Calculated properties

formula, space group, method, DOS at EF [per eV per atom]
rhombohedral intermetallic Ca3Ni2Zn7, "R-3m, No. 166", r2SCAN meta-GGA, 0.54
tetragonal Y2Ni3PtSi4 (yttrium nickel platinum silicide), "P-4m2, No. 115", r2SCAN meta-GGA, 0.40
orthorhombic BaCa2Ga2Ge2 (barium calcium gallium germanide), "Immm, No. 71", r2SCAN meta-GGA, 0.26
cubic intermetallic NbV, "Pm-3m, No. 221", r2SCAN meta-GGA, 1.57
trigonal intermetallic Y2PdPt3In2, "P3m1, No. 156", r2SCAN meta-GGA, 0.57
CaPdAg, Imma, r2SCAN meta-GGA, 0.31
tetragonal Ba2Au4SnGe3 (barium gold tin germanide), "P-4m2, No. 115", r2SCAN meta-GGA, 0.40
monoclinic Eu3Ge2As4, "P21/c, No. 14", r2SCAN+rVV10, 0.40
tetragonal Zr10CrSb4As, "I422, No. 97", r2SCAN meta-GGA, 0.71
rhombohedral Sr7Ru6O21 (strontium ruthenium oxide), "R3, No. 146", r2SCAN meta-GGA, 0.076
rhombohedral La2PtP (lanthanum platinum phosphide), "R-3m, No. 166", r2SCAN+rVV10, 0.73
CaPt5P, P4/mmm, r2SCAN meta-GGA, 0.33
rhombohedral ScNbAs2 (scandium niobium arsenide), "R3m, No. 160", r2SCAN meta-GGA, 0.036
tetragonal intermetallic Hf2Ru3Al, "P4/mmm, No. 123", r2SCAN meta-GGA, 0.33
orthorhombic intermetallic CaNiIn4, "Pmma, No. 51", r2SCAN meta-GGA, 0.37
Ti3C, Immm, r2SCAN meta-GGA, 0.90
hexagonal La3CoGa3Si2 (lanthanum cobalt gallium silicide), "P-62m, No. 189", r2SCAN meta-GGA, 0.28
monoclinic La2GaSi (lanthanum gallium silicide), "P21/m, No. 11", r2SCAN meta-GGA, 0.40
tetragonal intermetallic TiPdAg, "I4mm, No. 107", r2SCAN meta-GGA, 0.51
orthorhombic intermetallic Sr3Au3In8, "Immm, No. 71", r2SCAN meta-GGA, 0.36
monoclinic La6Ge2SiTe3, "C2/m, No. 12", r2SCAN+rVV10, 0.092
monoclinic Sr2ZnSbO6, "P21/c, No. 14", r2SCAN meta-GGA, 0.53
tetragonal intermetallic Ba2Au7In, "P-4m2, No. 115", r2SCAN meta-GGA, 0.39
hexagonal Sc2Zn6Si3 (scandium zinc silicide), "P-62m, No. 189", r2SCAN meta-GGA, 0.21